When Al₂BeSiN₄ (space group I-42m) is calculated with r2SCAN shifted to the HSE06 gap, the optical absorption edge at 1 μm⁻¹ (direct transitions only) is 6.04 eV, the calculated offset of the absorption onset above the band gap is 1.35 eV, the optical absorption edge at 10 μm⁻¹ (direct transitions only) is 6.62 eV, the linear absorption coefficient (direct transitions, 589 nm) is 0.00 per μm and the ideal solar cell efficiency for a 0.5 μm thick absorber with direct absorption only is 0.0 %.
We ran r2SCAN+rVV10 shifted to the HSE06 gap on C13H13NO2 (space group Cc) and found that its optical absorption edge at 1 μm⁻¹ (direct transitions only) is 4.67 eV, its calculated offset of the absorption onset above the band gap is 0.04 eV, its optical absorption edge at 10 μm⁻¹ (direct transitions only) is 4.71 eV, its linear absorption coefficient (direct transitions, 589 nm) is 0.00 per μm and its ideal solar cell efficiency for a 0.5 μm thick absorber with direct absorption only is 0.0 %.